Computed values

Within r²SCAN+rVV10, Fe1 Mn1 Se4 (#10) is found to have a 3d-projected local density of states at the Fermi level per eV per manganese atom of 0.21, a 3d-projected local density of states at the Fermi level per eV per iron atom of 0.58 and a 4p-projected local density of states at the Fermi level per eV per selenium atom of 0.25.
Within r²SCAN + SOC, β-calcium pentafluoroaluminate is found to have a valence-band spin splitting of 0.00 meV, a VB spin-splitting coefficient α of 0.00 eV Å, a CB spin splitting of 0.00 meV and a conduction-band spin-splitting coefficient α of 0.00 eV Å.
Ca1 La2 O2 (#139) was studied in r²SCAN+rVV10, where its La quadrupolar coupling constant CQ (absolute value) equals 21.2 MHz, its highest zero-field quadrupole resonance frequency of the La nuclei equals 4.54 MHz, its main component Vzz of the EFG tensor at O equals 0.35 ×10²¹ V/m², its (Vxx − Vyy)/Vzz at the O site equals 0.00, its O quadrupolar coupling constant CQ (absolute value) equals 0.216 MHz and its highest zero-field quadrupole resonance frequency of the O nuclei equals 0.065 MHz.
The (11-1) surface plane of C8H10K2N2Zn (#15) (outermost layer H, subsurface half a plane of H, H and C) was studied in r²SCAN+rVV10, where its specific surface energy equals 0.17 J/m2.
Ge5 Rh10 Sn1 (#6) (+1.5% biaxial strain parallel to (001)) was studied in r2SCAN, where its distance from Sn to its farthest first-shell neighbor equals 3.200 Å and its strain component in the direction normal to (001) equals -1.716 %.
Ag7 Cu1 (#69) was studied in r²SCAN+D3(BJ)-ATM, where its ΔEf equals 0.05 eV/atom.
Within r2SCAN, In2 La1 Mg2 Sr2 (#166) is found to have a density of states at the Fermi energy of 0.40 per eV per atom.
Within HSE06, ZnSiN2 (I-42d) is found to have a calculated direct gap Eg^dir of 4.77 eV, a theoretical density of 4.92 g cm⁻³ and a formation energy with respect to competing phases of 10 meV atom⁻¹.